Computed values

r2SCAN meta-GGA gives bismuth vanadium oxide (Bi3VO7) (No. 2) a cell volume (Z = 4) of 687.7 Å³. r²SCAN+D3(BJ) predicts that Sc5AsTe4 (No. 71) has a cell volume (20 atoms) of 480.0 Å³. r2SCAN meta-GGA gives gadolinium ruthenium carbide (GdRuC2) (No. 63) a cell volume (Z = 4) of 210.9 Å³. rigid-ion Morse (force field) predicts that zinc tin oxide (Zn2Sn3O8) (No. 12) has a cell volume of 320.1 Å³ and a number of formula units Z of 2. r²SCAN+D3(BJ) predicts that GeF4 (No. 217) (remark: doubtful: two programs disagree under rev-vdW-DF2) has a cell volume (10 atoms) of 145.5 Å³ and a volume per atom of 14.55 Å³. r2SCAN meta-GGA predicts that RbCl2F7 (No. 2) has a cell volume of 333.4 Å³ and a number of atoms in the cell of 20. r²SCAN+U+rVV10 gives SiO2 (No. 12) a cell volume of 330.0 Å³, a number of formula units Z of 8 and a volume per atom of 13.75 Å³. SCAN predicts that scandium indium nitride (ScInN2) (No. 123) has a cell volume of 48.13 Å³, a number of formula units Z of 1 and a volume per atom of 12.03 Å³. DFT (PBEsol) predicts that zirconium tin oxide (ZrSnO4) (No. 65) has a cell volume (Z = 2) of 150.0 Å³ and a volume per atom of 12.50 Å³. r²SCAN+SOC predicts that lithium silver chloride (Li2AgCl3) (No. 71) has a cell volume (12 atoms) of 229.1 Å³. DFT (PBE) gives LaGd2Fe intermetallic (No. 62) a cell volume (Z = 4) of 439.4 Å³. r2SCAN meta-GGA predicts that Zr3Ti3GaBi2 intermetallic (No. 189) has a cell volume (9 atoms) of 186.7 Å³ and a volume per atom of 20.75 Å³. DFT (PBEsol) gives CuNi2Ag3Al2 intermetallic (No. 25) a cell volume of 110.0 Å³, a number of formula units Z of 1 and a volume per atom of 13.75 Å³. DFT (PBEsol) predicts that TaRbCs2S2Se2 (No. 35) has a cell volume of 1162 Å³ and a number of formula units Z of 4. r2SCAN meta-GGA predicts that CsAsP2O7 (No. 5) has a cell volume (22 atoms) of 379.9 Å³. r2SCAN meta-GGA gives Sm8Pd7TlSb16 (I-4m2) a cell volume (64 atoms) of 1567 Å³ and a volume per atom of 24.48 Å³. r²SCAN+U+rVV10 predicts that lutetium tungsten oxide (LuWO4) (No. 13) has a cell volume of 139.9 Å³ and a number of formula units Z of 2. r2SCAN meta-GGA gives Cs4TlF5 (I4) a cell volume (Z = 2) of 520.6 Å³. PET-MAD-S 1.6 (machine-learned potential) predicts that lead tin selenide (Pb5Sn2Se7) (No. 71) has a cell volume (Z = 2) of 812.5 Å³. r2SCAN meta-GGA gives copper gold oxide (Cu3Au2O6) (No. 5) a cell volume of 551.8 Å³ and a number of atoms in the cell of 44. SCAN predicts that SiGe (I-4m2) has a cell volume of 66.46 Å³, a number of atoms in the cell of 4 and a volume per atom of 16.62 Å³. DFT (PBE) predicts that Cs2AuSn2 intermetallic (No. 82) has a cell volume of 929.0 Å³ and a number of atoms in the cell of 20. r2SCAN meta-GGA gives calcium aluminum phosphide (CaAl2P2) (No. 194) a cell volume (10 atoms) of 213.4 Å³ and a volume per atom of 21.34 Å³. r²SCAN+rVV10 gives nickel niobium selenide (NiNb2Se6) (No. 12) a cell volume (Z = 2) of 392.1 Å³. DFT (PBEsol) gives AlRu intermetallic (No. 194) a cell volume (4 atoms) of 54.89 Å³ and a volume per atom of 13.72 Å³. PET-OMat-S (machine-learned potential) predicts that yttrium copper sulfide (YCuS2) (No. 10) has a cell volume of 164.0 Å³, a number of atoms in the cell of 8 and a volume per atom of 20.50 Å³. r²SCAN+SOC gives AlHf4PC2 (No. 187) a cell volume of 126.8 Å³ and a number of formula units Z of 1. r2SCAN meta-GGA predicts that Y3Pt4Si2 (C2/m) has a cell volume (Z = 2) of 347.8 Å³. HSE06 hybrid DFT gives GaAl4N3As2 (R3m) a cell volume (hexagonal axes, 30 atoms) of 455.7 Å³. r2SCAN meta-GGA gives indium aluminum antimonide (In2AlSb3) (No. 44) a cell volume of 398.0 Å³ and a number of formula units Z of 2. rev-vdW-DF2 gives GaIn7GeSe7 (No. 156) a cell volume of 458.5 Å³ and a number of formula units Z of 1. r2SCAN meta-GGA predicts that CsLiMgH4 (R3m) has a cell volume (hexagonal axes, 168 atoms) of 2485 Å³.